DFT results

When tetragonal Tl2NbO3F [I4mm] ([100] axis strained uniaxially by -1.5%) is calculated with LAK, the directionally averaged hole effective mass (harmonic mean) is 1.718 mₑ, the strain energy per atom is 1.818 meV/atom and the stress along the uniaxial loading direction (positive for tension) is -2.063 GPa.
When PdCuZn2 [Pmmn] is calculated with r²SCAN, the mean atomic volume is 13.3 Å³/atom.
We ran r²SCAN on rhombohedral Sr5In9 [R-3m] and found that its Sr 4d PDOS at EF (states/eV/Sr atom) is 0.38, its In 5s PDOS at EF (states/eV/In atom) is 0.045 and its In 5p PDOS at EF (states/eV/In atom) is 0.31.
When B2 CsAu is calculated with GGA-PBE, the enthalpy of formation is -0.32 eV atom⁻¹.
We ran AM05 on tetragonal AgRu [P4/mmm] and found that its N(E) within ~0.2 eV of EF is 1.396 states/eV per atom, its Fermi velocity averaged over the Fermi surface is 3.703 10⁵ m/s and its largest local magnetic moment (spin contribution) is 0.000 Bohr magnetons.
When C11H6O3 [C2/c] is calculated with r2SCAN+rVV10, the number of electrons in occupied 2p states per C atom is 2.6, the occupied C 2p band center relative to the valence band maximum is -5.20 eV, the number of electrons in occupied 1s states per H atom is 0.7, the occupied H 1s band center relative to the valence band maximum is -6.10 eV, the number of electrons in occupied 2p states per O atom is 4.2 and the occupied O 2p band center relative to the valence band maximum is -4.85 eV.
When amorphous Ti0.9Al0.1O1.95 on Ge is calculated with dielectric-dependent PBE0 (remark: a learned potential made the glass; this method failed its lab check), the calculated energy gap of the insulator is 4.754 eV.
We ran r²SCAN on monoclinic Hf3Cu4Ga2 [C2/m] and found that its number of electrons in occupied 5d states per Hf atom is 3.1, its centroid of the occupied Hf 5d PDOS (EF = 0) is -2.40 eV, its number of electrons in occupied 3d states per Cu atom is 9.6, its centroid of the occupied Cu 3d PDOS (EF = 0) is -3.43 eV, its number of electrons in occupied 4s states per Ga atom is 1.2 and its centroid of the occupied Ga 4s PDOS (EF = 0) is -7.07 eV.
We ran r2SCAN+rVV10 with HSE06 band edges on a Ce-for-Cd substitution (CeCd) in orthorhombic Ag2CdSnSe2S2 [Fmm2] (under the most favorable growth conditions for the defect) (remark: further charges may be stable) and found that its formation energy in the +1 charge state with the Fermi level at the valence band maximum is 1.01 eV.
We ran HSE on a Lu-for-Ta substitution (LuTa) in amorphous Ta28.57O71.43 (remark: this method failed its lab check; a learned potential made the glass) and found that its CTL standard deviation across sites, (-1/-2), relative to E_VBM is 0.46 eV and its CTL standard deviation across sites, (0/-2), relative to E_VBM is 0.36 eV.
When orthorhombic Ta2MnVPt4 [Cmmm] is calculated with r²SCAN, the N(E) within ~0.4 eV of EF is 0.653 states/eV per atom, the DOS spin polarization near EF is -14.05 %, the frequency of the highest optical mode at Γ in the computed cell is 260.1 1/cm, the largest local magnetic moment (spin contribution) is 3.509 Bohr magnetons and the ΔH_mix relative to TaMnPt2 (I4/mmm) and TaVPt2 (I4/mmm) is 17.29 meV/atom.
We ran r2SCAN+rVV10 on a film of cubic TiN(100) on orthorhombic SiSe2(010) (remark: this method failed a lab check: work of separation) and found that its ideal work of separation is 0.501 J m⁻².
When monoclinic LaMg9Zn3 [C2/m] is calculated with r²SCAN, the elastic stiffness C44 is 48.2 GPa, the elastic stiffness C55 is 32.1 GPa, the elastic stiffness C66 is 35.4 GPa, the elastic stiffness C15 is 0.8 GPa, the elastic stiffness C25 is -4.9 GPa and the elastic stiffness C35 is 2.8 GPa.
When conduction electrons in trigonal HgCdS2 [P3m1] is calculated with r2SCAN with spin–orbit coupling (remark: The undoped crystal's own electrons and holes change the coefficient by 10 μV/K or more up to 10¹⁸ per cm³ at 900 K, and the second set's often at heavier doping and lower temperature too. Those values hang on the gap, and on giving electrons and holes the same relaxation time. r2SCAN usually makes a gap too narrow. HSE06 gives these bands a gap of 1.17 eV), the Seebeck coefficient at 900 K and a carrier concentration of 1e+18 cm⁻³ is -277 μV K⁻¹ and the Seebeck coefficient at 900 K and a carrier concentration of 1e+19 cm⁻³ is -163 μV K⁻¹.
We ran r²SCAN on orthorhombic YCu2Al5 [Immm] and found that its shortest Cu–Al bond length is 2.40 angstrom and its shortest Y–Cu bond length is 3.05 angstrom.
We ran r²SCAN on monoclinic BaZrV2O8 [C2/m] and found that its elastic stiffness C44 is 37.1 GPa, its elastic stiffness C55 is 21.8 GPa, its elastic stiffness C66 is 25.6 GPa, its elastic stiffness C15 is -15.8 GPa, its elastic stiffness C25 is -11.4 GPa and its elastic stiffness C35 is -4.6 GPa.